Computed values

HoPtGe [#62]
functional: DFT (r2SCAN)
remark: 4f levels left out
convex hull distance ΔE_hull: 6 meV atom⁻¹
D(E_F): 0.38 per eV per atom
γ_band: 2.73 mJ/(mol K²)
ρ_calc: 12.57 g cm⁻³
energy of formation including the spin-orbit interaction: -1.227 eV per atom

ZrCo2Si2 [#139]
functional: PBEsol+DMFT
Sommerfeld parameter γ: 6.890 mJ/(mol K²)

LaCN2F [#63]
functional: DFT-PBEsol
frequency of the lowest Γ-point optical mode (negative values denote imaginary frequencies): 94.96 cm⁻¹
linear CTE α_avg (300 K): 13.42 ppm/°C
Grüneisen parameter at 300 K: 1.790
Cp (300 K): 93.65 J/(mol K)
S_298.15: 105.60 J/(mol K)

MnRuRhGe [#216]
functional: DFT (r2SCAN)
convex hull distance ΔE_hull: 13 meV atom⁻¹
cohesive energy per atom: 5.17 eV per atom
D(E_F): 0.33 per eV per atom
γ_band: 3.12 mJ/(mol K²)
ρ_calc: 10.16 g cm⁻³

Y2Pt4Ga3Al [#115]
functional: DFT (r2SCAN)
convex hull distance ΔE_hull: 28 meV atom⁻¹
cohesive energy per atom: 5.40 eV per atom
D(E_F): 0.55 per eV per atom
γ_band: 13.1 mJ/(mol K²)
ρ_calc: 10.89 g cm⁻³
energy of formation including the spin-orbit interaction: -1.076 eV per atom

La2RhAg [#11]
functional: DFT (r2SCAN)
convex hull distance ΔE_hull: 0.0 meV atom⁻¹
cohesive energy per atom: 4.61 eV per atom
D(E_F): 0.71 per eV per atom
γ_band: 6.72 mJ/(mol K²)
ρ_calc: 7.61 g cm⁻³

Zr5TaN6 [#12]
functional: DFT (r2SCAN)
convex hull distance ΔE_hull: 72 meV atom⁻¹
cohesive energy per atom: 7.21 eV per atom
D(E_F): 0.35 per eV per atom
γ_band: 10.0 mJ/(mol K²)
ρ_calc: 8.47 g cm⁻³
energy of formation including the spin-orbit interaction: -1.780 eV per atom

LaPd3Ga [#74]
functional: DFT (r2SCAN)
convex hull distance ΔE_hull: 83 meV atom⁻¹
cohesive energy per atom: 4.59 eV per atom
D(E_F): 0.42 per eV per atom
γ_band: 5.00 mJ/(mol K²)
ρ_calc: 8.74 g cm⁻³

CaPbTe2 [#166]
functional: PET-OMAD-S (machine-learned potential)
S_298.15: 194.88 J/(mol K)

Fe2GeSi [#123]
functional: PBEsol+DMFT
Sommerfeld parameter γ: 1.492 mJ/(mol K²)

La2AlGe2 [#12]
functional: DFT (r2SCAN)
convex hull distance ΔE_hull: 34 meV atom⁻¹
cohesive energy per atom: 4.67 eV per atom
D(E_F): 0.31 per eV per atom
γ_band: 3.65 mJ/(mol K²)
ρ_calc: 5.87 g cm⁻³

hafnium (Hf) [#191]
functional: DFT (r2SCAN)
convex hull distance ΔE_hull: 34 meV atom⁻¹
cohesive energy per atom: 6.33 eV per atom
D(E_F): 0.67 per eV per atom
γ_band: 1.58 mJ/(mol K²)
ρ_calc: 13.44 g cm⁻³
energy of formation including the spin-orbit interaction: 0.036 eV per atom
experiment: Hf (P63/mmc): cohesive energy 619.2 kJ/mol (enthalpy of atomisation); Hf (hcp, P63/mmc): Sommerfeld coefficient 2.2 mJ/(mol K²), density 13.36 g/cm³

In7Ga2 [#162]
functional: DFT (r2SCAN)
cohesive energy per atom: 2.44 eV per atom
D(E_F): 0.40 per eV per atom
γ_band: 8.37 mJ/(mol K²)
ρ_calc: 6.73 g cm⁻³

LaMgAu4Sn2 [#166]
functional: DFT (r2SCAN)
convex hull distance ΔE_hull: 44 meV atom⁻¹
cohesive energy per atom: 3.79 eV per atom
D(E_F): 0.32 per eV per atom
γ_band: 6.00 mJ/(mol K²)
ρ_calc: 11.39 g cm⁻³
energy of formation including the spin-orbit interaction: -0.557 eV per atom

MgPt4CuGa2 [#166]
functional: DFT (r2SCAN)
convex hull distance ΔE_hull: 70 meV atom⁻¹
cohesive energy per atom: 4.85 eV per atom
D(E_F): 0.42 per eV per atom
γ_band: 8.00 mJ/(mol K²)
ρ_calc: 14.49 g cm⁻³
energy of formation including the spin-orbit interaction: -0.563 eV per atom

Ba4In3Ga [#25]
functional: DFT (r2SCAN)
convex hull distance ΔE_hull: 41 meV atom⁻¹
cohesive energy per atom: 2.79 eV per atom
D(E_F): 0.31 per eV per atom
γ_band: 5.84 mJ/(mol K²)
ρ_calc: 4.99 g cm⁻³

Sc4FeRu3 [#229]
functional: PBEsol+DMFT
Sommerfeld parameter γ: 60.416 mJ/(mol K²)

Zr5O2N [C2/c]
functional: r2SCAN, harmonic, at constant volume
r2SCAN harmonic phonon heat capacity at 298 K: 171.2 J/(mol K)

La3CeO4Se3 [Amm2]
functional: DFT (r2SCAN)
convex hull distance ΔE_hull: 13 meV atom⁻¹
cohesive energy per atom: 6.27 eV per atom
D(E_F): 0.13 per eV per atom
γ_band: 3.4 mJ/(mol K²)
ρ_calc: 6.17 g cm⁻³

PdAuF4 [#15]
functional: DFT (r2SCAN)
convex hull distance ΔE_hull: 95 meV atom⁻¹
cohesive energy per atom: 2.99 eV per atom
D(E_F): 0.31 per eV per atom
γ_band: 4.38 mJ/(mol K²)
ρ_calc: 6.55 g cm⁻³
energy of formation including the spin-orbit interaction: -1.155 eV per atom

Ti6CN2 [P42/mnm]
functional: DFT (r2SCAN)
phonon entropy S_ph(50 K): 3.6 J/(mol K)
phonon entropy S_ph(100 K): 26.1 J/(mol K)
phonon entropy S_ph(200 K): 93.6 J/(mol K)
phonon entropy S_ph(298 K): 155.7 J/(mol K)
phonon entropy S_ph(600 K): 290.7 J/(mol K)
phonon entropy S_ph(1000 K): 399.6 J/(mol K)

Ta5CrMn4 [#123]
functional: DFT (r2SCAN)
convex hull distance ΔE_hull: 17 meV atom⁻¹
cohesive energy per atom: 5.71 eV per atom
D(E_F): 0.32 per eV per atom
γ_band: 7.6 mJ/(mol K²)
ρ_calc: 13.7 g cm⁻³
energy of formation including the spin-orbit interaction: -0.104 eV per atom

BaPt3Au2 [P6/mmm]
functional: DFT (r2SCAN)
convex hull distance ΔE_hull: 3 meV atom⁻¹
cohesive energy per atom: 4.88 eV per atom
D(E_F): 0.61 per eV per atom
γ_band: 8.58 mJ/(mol K²)
ρ_calc: 15.21 g cm⁻³
energy of formation including the spin-orbit interaction: -0.542 eV per atom

SrCaMg6 [#38]
functional: DFT (r2SCAN)
convex hull distance ΔE_hull: 84 meV atom⁻¹
cohesive energy per atom: 1.78 eV per atom
D(E_F): 0.59 per eV per atom
γ_band: 11.04 mJ/(mol K²)
ρ_calc: 1.99 g cm⁻³